First-principles data

Na2LuMoO4(PO4) in Ibca, Mo_Lu defect by HSE06 → (+2/+3) level relative to the valence band maximum 1.24 eV, (+2/+3) level's depth below the conduction band minimum 4.47 eV, (+1/+2) level relative to the valence band maximum 2.18 eV, (+1/+2) level's depth below the conduction band minimum 3.53 eV, (0/+1) level relative to the valence band maximum 3.62 eV, (0/+1) level's depth below the conduction band minimum 2.09 eV
BiSb3Te6 in Cm, Pb on Bi's site by r2SCAN+rVV10 with HSE06 band edges → (−1/0) level relative to the valence band maximum 0.00 eV, (−1/0) level's depth below the conduction band minimum 0.52 eV